Simulation summary

r²SCAN+rVV10 with HSE06 band edges gives Sb on the Al site (SbAl) in rhombohedral InAlSb2 [R3m, rhombohedral] a (+/2+) CTL above the VBM of 0.12 eV, a (+/2+) CTL below the CBM of 1.04 eV, a (0/+) CTL above the VBM of 0.50 eV and a (0/+) CTL below the CBM of 0.66 eV. r²SCAN with HSE06 band edges predicts that H in an interstitial position (H_i) in tetragonal Ga2SbP [I-42d, tetragonal] has a (-/+) CTL above the VBM of 0.73 eV and a (-/+) CTL below the CBM of 0.87 eV. r²SCAN with HSE06 band edges predicts that Ga on the Ag site (GaAg) in tetragonal AgGaGeS4 [I-4, tetragonal] (remark: further charges may be stable) has a (+/2+) CTL above the VBM of 1.70 eV, a (+/2+) CTL below the CBM of 1.37 eV, a (0/+) CTL above the VBM of 1.80 eV and a (0/+) CTL below the CBM of 1.27 eV. r²SCAN predicts that Ag in an interstitial position (Ag_i) in a-O45.45Hf18.18Si18.18N18.18 (⟨…⟩ over sites) (remark: the same calculation in HSE06 failed its lab check in oxides; a learned potential made the glass) has a (+/2+) CTL above the VBM of 0.05 eV, a (0/+) CTL above the VBM of 2.66 eV, a (-/0) CTL above the VBM of 2.65 eV and a (-/+) CTL above the VBM of 2.65 eV. HSE predicts that a Sn-on-In substitution (SnIn) in tetragonal Ba3In2O6 [I4/mmm, tetragonal] has a (0/+) CTL above the VBM of 2.09 eV and a (0/+) CTL below the CBM of 0.01 eV. HSE gives a vacancy–H defect pair (V_N–H_i) in wurtzite AlN (remark: the atom fills the vacancy) a (0/2+) CTL above the VBM of 3.18 eV and a (0/2+) CTL below the CBM of 2.42 eV. r²SCAN with HSE06 band edges predicts that interstitial H in MgP2O6 [C2/c] has a (-/+) CTL above the VBM of 4.49 eV and a (-/+) CTL below the CBM of 3.25 eV. r²SCAN+rVV10 with HSE06 band edges gives a F-on-O substitution (FO) in triclinic C7H14N2O4 [P-1, triclinic] (2i site at (0.37, 0.53, 0.31)) a (0/+) CTL above the VBM of 3.60 eV and a (0/+) CTL below the CBM of 2.38 eV.